Simulation summary

1. monoclinic La2Ti4O11 (space group C2/c): r2SCAN shear elastic modulus 60.1 GPa, elastic modulus (E) 158 GPa, lateral contraction ratio ν 0.32, calculated density 4.98 g cm⁻³, incompressibility K 140 GPa, universal elastic anisotropy (AU) 0.68
2. V2B3(010) deposited on hexagonal molybdenum ditelluride (0001): r2SCAN+rVV10 shortest interatomic distance across the interface 2.61 Å, interface dipole potential step ΔV -0.17 eV
3. Cu2CdSnTe3Se (space group Cm), (010) surface: RPBE (remark: relaxed again to a volume 9% larger than its try's) hydrogen adsorption energy calculated with the RPBE functional 0.48 eV
4. orthorhombic Ca3SiP4 (space group Pnma): HSE06 computed Eg^dir 1.92 eV, computed band gap in the presence of spin-orbit coupling 1.92 eV
5. hexagonal La5Sc (space group P-62m): r2SCAN bare plasma frequency ωpl 2.38 eV, Fermi velocity vF (rms) 2.03 ×10⁵ m/s, figure of merit ρ0λ 19.1 ×10⁻¹⁶ Ω m², minimum plasma frequency 2.14 eV, maximum plasma frequency 2.49 eV, ρ0λ along the best axis 18.0 ×10⁻¹⁶ Ω m²
6. cubic TiAuCuIn (space group F-43m), (1 1 0) surface, 6.8 Å film: HSE06 density of states N(E) averaged over approximately EF ± 0.2 eV 0.648 states/eV per atom
7. ZrS3 (space group P21/m), N on S's site, site 2e at 0.63 0.25 0.83: r2SCAN+rVV10 with HSE06 band edges unpaired-electron count n_unp at a net charge of +2 1, unpaired-electron count n_unp at a net charge of +1 0.00, unpaired-electron count n_unp at a net charge of 0 1, unpaired-electron count n_unp at a net charge of -1 0.00
8. tetragonal Y5NiTe4 (space group I4/m): PBEsol calculated density 6.244 g cm⁻³, mean nearest-neighbour distance 2.837 Å, unit cell dimension a 9.460 Å, lattice parameter c 6.025 Å, avg. NN distance at the Te site (6 neighbors) 3.080 Å
9. Cs2RbInCl4 (space group P2/m): r2SCAN+rVV10 electron effective mass along b 0.48 mₑ, me* (4° from [101]) 0.58 mₑ, me* (4° from [10−1]) 2.8 mₑ
10. Au3SeF (space group P21/c): r2SCAN+rVV10 calculated density 12.58 g cm⁻³, formation energy ΔEcp relative to the most competing phases 54 meV per atom, cohesive energy per atom 3.44 eV atom⁻¹, N(EF) 0.16 per eV per atom
11. orthorhombic NaBiTi2O6 (sodium bismuth titanate) (space group Pmc21), elements: metals: r2SCAN minimum swap energy ΔE_swap over pairs of unlike atoms 0.40 eV
12. hexagonal GdCdGa (space group P-62m): r2SCAN enthalpy of formation -0.57 eV atom⁻¹
13. K2CuMnBr6 (space group I4/m): r2SCAN+U+rVV10 energy above the hull (EAH) 26 meV per atom, calculated density 4.04 g cm⁻³
14. monoclinic SnS2O6F2 (space group P21/c): r2SCAN+rVV10 heat capacity per unit mass at constant volume and 298 K 0.582 J/(g K)
15. orthorhombic Ag2SiTe3 (space group Cmc21), at 300 K: r2SCAN+rVV10 lattice component of thermal conductivity (κl) 0.53 W m⁻¹ K⁻¹, lattice thermal conductivity κ_pure of isotopically pure material 0.54 W m⁻¹ K⁻¹, lattice thermal conductivity of a polycrystal with 100 nm grains 0.40 W m⁻¹ K⁻¹, thermal diffusivity α (lattice only) 0.41 mm²/s, heat capacity at constant volume (Cv) 1.32 MJ/(m³ K), anharmonic linewidth/frequency (heat-capacity-weighted, %) 6.5
16. tetragonal RuPt6Zn (space group P4/mmm): r2SCAN bare plasma frequency ωpl 5.26 eV, Fermi velocity vF (rms) 4.47 ×10⁵ m/s, figure of merit ρ0λ 9.00 ×10⁻¹⁶ Ω m², minimum plasma frequency 4.73 eV, maximum plasma frequency 5.51 eV, ρ0λ along the best axis 8.24 ×10⁻¹⁶ Ω m²
17. trigonal Zn2Hg2SeTe3 (space group P3m1), -2.4% biaxial strain in the (10-10) plane: PBEsol average volume per atom 29.1 Å^3/atom
18. rhombohedral Hf5S8 (space group R-3m): r2SCAN ε1 at 633 nm -0.76, imaginary dielectric function ε2(633 nm) 3.6
19. tetragonal Pt2Ni (space group I4/mmm), (1 0 0) surface, 6.8 Å film: PBEsol+DMFT largest long-lived d-shell local moment in the paramagnetic state 0.799 μB, max. d-shell μ_inst 1.075 μB
20. Al2Te3 (space group Cc), Hg substituting for Al (site 2 of 2), 1 in 24: r2SCAN unit cell dimension a 7.341 Å, length of lattice vector b 12.89 Å, lattice parameter c 7.254 Å, average distance from the dopant site to its 4 nearest neighbors 2.841 Å, lattice volume change on a per-atom basis 0.204 %
21. Li2CaSnF8 (space group I-4): r2SCAN in-plane (ab) hole effective mass 21 mₑ, mh* along c 3.9 mₑ
22. cubic Cu2MgO4 (space group Fd-3m): r2SCAN energy above the hull (EAH) 24 meV per atom, cohesive energy per atom 4.25 eV atom⁻¹, calculated density 5.01 g cm⁻³
23. cubic NaCu3Os4O12 (space group Im-3): r2SCAN+U calculated density 9.38 g cm⁻³, N(EF) 0.321 per eV per atom
24. a-Al2O3 with a largely disordered Mg3Hf overlayer, interfacial oxygen 7 nm⁻²: r2SCAN (remark: a learned potential made the glass) separated-electrode WF 3.345 eV
25. tetragonal Mg3Cd2ZnS6 (space group P-4m2): BEEF-vdW C13 47.44 GPa, C33 71.21 GPa, C44 28.86 GPa, Poisson's ratio (Voigt–Reuss–Hill average) 0.335, longitudinal wave speed cL in a polycrystal 5.059 km s⁻¹, isotropic aggregate VS 2.518 km s⁻¹
26. triclinic C15H16O2S2 (space group P-1): r2SCAN+rVV10 2p-projected electron count per C site in the occupied bands 2.8, C 2p-band center vs. VBM (occupied states) -5.32 eV, 1s-projected electron count per H site in the occupied bands 0.7, H 1s-band center vs. VBM (occupied states) -5.59 eV, 2p-projected electron count per O site in the occupied bands 4.2, O 2p-band center vs. VBM (occupied states) -6.03 eV
27. monoclinic Rb2KLaBr6 (space group P21/c): HSE06 computed Eg^dir 5.89 eV, computed band gap in the presence of spin-orbit coupling 5.75 eV, computed lowest direct energy gap with spin–orbit effects 5.75 eV
28. triclinic PbHf2O5 (space group P-1): HSE06 computed Eg^dir 3.83 eV
29. monoclinic BiTeSe4 (space group P2/m): Eliashberg theory (on r2SCAN's linear response, with PBEsol's spin-orbit correction) r2SCAN electronic specific heat coefficient γ, including any spin-orbit correction 13.21 mJ/(mol K²), anisotropic Eliashberg Tc with the r2SCAN functional (incl. SOC correction, if any) 2.7 K, λe-ph 0.75, isotropic Eliashberg Tc 2.3 K, superconducting gap variation across the Fermi surface (r2SCAN, SOC-corrected where applicable) 70 %, r2SCAN London penetration depth λL in the clean limit, including any SOC correction 103 nm
30. MoRh2Al3 (space group P4/mmm): r2SCAN computed Eg 0.00 eV
31. CdBeTe2 (space group Pmc21), (010) surface, ending in Cd over Te: r2SCAN+rVV10 computed Eg,surf 1.89 eV
32. orthorhombic CsH2I (space group Pmmn): r2SCAN shifted to the HSE06 gap with spin–orbit coupling direct absorption onset at α = 1 μm⁻¹ 5.17 eV, computed E_onset − Eg 0.04 eV, direct absorption onset at α = 10 μm⁻¹ 5.65 eV, direct absorption coefficient at 589 nm 0.00 per μm, ideal solar cell efficiency for a 0.5 μm thick absorber with direct absorption only 0.0 %